First-principles data

1. Y<sub>5</sub>W<sub>6</sub>O<sub>26</sub> (space group No. 2): r2SCAN+U (remark: the magnetic order is undecided) magnetic moment per formula unit 1.00 μB
2. CsPdP<sub>2</sub>O<sub>7</sub> (space group No. 5): DFT (r2SCAN) total magnetization 0.00 μB per formula unit
3. Sr<sub>2</sub>CuTaO<sub>6</sub> (space group No. 87): r2SCAN+U magnetic moment 0.00 μB per formula unit
4. D019 WCo<sub>3</sub> (space group No. 194): WC (remark: other calculations of this phase find no net moment) magnetic moment per formula unit 0.59 μB
5. KBaFeWO5F (space group C2): r2SCAN+U net magnetic moment 0.00 μB per formula unit
6. Mn<sub>2</sub>VB<sub>4</sub> (space group No. 1): DFT (r2SCAN) (remark: another spin order may be lower) total spin moment per formula unit 4.85 μB
7. CALGO (space group No. 36): DFT (PBE) total magnetization 0.00 μB per formula unit
8. manganese(II) nitride (space group No. 167): AM05 (remark: other calculations of this phase find no net moment) magnetic moment 5.65 μB/formula unit
9. LiBi<sub>3</sub>S<sub>5</sub> (space group No. 12): r2SCAN+rVV10 magnetic moment 0.00 μB/formula unit
10. YCrSeO<sub>6</sub> (space group No. 163): r2SCAN+U total magnetization 0.00 μB per formula unit
11. CuAlF5 (space group Immm): hybrid DFT (HSE06) (remark: other calculations of this phase find no net moment) total spin moment per formula unit 1.00 μB
12. NaLi<sub>2</sub>MoO<sub>4</sub> (space group No. 121): DFT (r2SCAN) (remark: another spin order may be lower) net moment 1.00 μB/formula unit